First-principles data

## AuMnS2 (R-3m)
r2SCAN results
normalized volume derivative of the magnetic moment, (V/M)(dM/dV): 0.55
K: 58.6 GPa

## Ca3Mn2Cu2As4 (P-3m1)
r2SCAN results
normalized volume derivative of the magnetic moment, (V/M)(dM/dV): 0.27
K: 63.8 GPa

## V3WZr2 (R-3m)
r2SCAN results
normalized volume derivative of the magnetic moment, (V/M)(dM/dV): 11.0
K: 136 GPa

## AsMnTe4 (P2/m)
r2SCAN+rVV10 results
normalized volume derivative of the magnetic moment, (V/M)(dM/dV): 0.54
K: 29.8 GPa